formula; method; remark; density of the dielectric [g cm⁻³]; gate dielectric optical permittivity ε_opt
Si channel with an a-Hf0.8Zr0.2O1.45N0.36 dielectric; r²SCAN; "a learned potential made the glass; this method failed its lab check"; 8.657; 4.859
3C-SiC channel with an a-Zr0.9Hf0.1O2 dielectric; r²SCAN; "a learned potential made the glass; this method failed its lab check"; 5.627; 4.476
amorphous Nd0.8B0.2O1.29N0.14 on Ge; r²SCAN; "a learned potential made the glass; this method failed its lab check"; 6.182; 4.101
monolayer WS2 channel with an a-Si0.9Mg0.1O1.9 dielectric; r²SCAN; "a learned potential made the glass; this method failed its lab check"; 2.335; 2.215
Si channel with an a-Al2Mg2O5 dielectric; r²SCAN; "a learned potential made the glass; this method failed its lab check"; 2.834; 2.681